At the PBE+D3 level, MgZnPF [P-6m2, hexagonal] shows a unit-cell volume (Z = 1) of 70.19 Å³. According to r2SCAN, MgZn2Se3 [P31m, trigonal] has a cell volume V of 287.1 Å³ and a number of formula units Z of 2. According to r²SCAN+rVV10, MgMoO4 [P2/c] has a unit cell volume (Z = 2) of 145.0 Å³. According to PBEsol, HfRhGa [Pnma] has a volume of the unit cell (Z = 4) of 195.7 Å³ and a volume per atom of 16.30 Å³. According to PET-OMAD-S (machine-learned potential), dicopper oxide [Pn-3m, cubic] has a cell volume (Z = 2) of 75.41 Å³. According to HSE06, ReSTe [F-43m, cubic] has a volume of the unit cell (Z = 16) of 1022 Å³. At the r²SCAN+rVV10 level, BiBeCl5 [Cmcm, orthorhombic] shows a unit cell volume (28 atoms) of 756.8 Å³ and a volume per atom of 27.03 Å³. According to PET-OMat-S (machine-learned potential), TiCoGe [P-62m, hexagonal] has a volume of the unit cell of 123.9 Å³ and a number of atoms in the cell of 9. At the PBEsol level, BaPbTa2Se6 [P4/mmm, tetragonal] shows a volume of the conventional unit cell of 254.2 Å³, a number of formula units Z of 1 and a volume per atom of 25.42 Å³. According to r2SCAN, LiCoPd2 [P-6m2, hexagonal] has a cell volume of 54.68 Å³ and a number of atoms in the cell of 4. According to r²SCAN+rVV10, Mg2Pt5P2 [P4/mmm, tetragonal] has a unit-cell volume (Z = 1) of 137.7 Å³. At the PBEsol level, cubic lanthanum(III) hydride shows a unit cell volume of 165.8 Å³ and a number of atoms in the cell of 16.